First-principles data

We ran DFT (r2SCAN) on LiCaP3O9 (space group P-1) and found that its 44 component of the elastic stiffness tensor in Voigt notation is 28.5 GPa, its 55 component of the elastic stiffness tensor in Voigt notation is 28.7 GPa, its 66 component of the elastic stiffness tensor in Voigt notation is 34.8 GPa, its 14 component of the elastic stiffness tensor in Voigt notation is 7.0 GPa, its 15 component of the elastic stiffness tensor in Voigt notation is 1.3 GPa and its 16 component of the elastic stiffness tensor in Voigt notation is -12.4 GPa.
We ran r²SCAN and r²SCAN+rVV10 on La4N2TeSe2 (space group C2/m) and found that its high-frequency dielectric constant is 6.69, its ionic dielectric constant is 10.8, its index of refraction (n) is 2.59, its refractive index anisotropy (Δn) is 0.143, its R (below Eg) is 0.196 and its optical polarizability is 39.8 Å³ per formula unit.
When NaScP2S6 (space group Fdd2) is calculated with DFT (r2SCAN), the average QTAIM atomic volume of Na is 10.2 Å3, the average QTAIM atomic volume of Sc is 10.2 Å3, the average QTAIM atomic volume of P is 10.9 Å3 and the average QTAIM atomic volume of S is 34.1 Å3.
We ran DFT (r2SCAN) on Ba3Pd8Bi (space group R3m) and found that its intraband plasma frequency is 1.97 eV, its rms electron group velocity at EF is 2.30 ×10⁵ m/s, its product of electrical resistivity ρ and carrier mean free path λ is 32.5 ×10⁻¹⁶ Ω m², its ħω_p,min is 1.14 eV, its ωp,max is 2.28 eV and its resistivity scaling figure of merit ρλ for the best axis is 25.3 ×10⁻¹⁶ Ω m².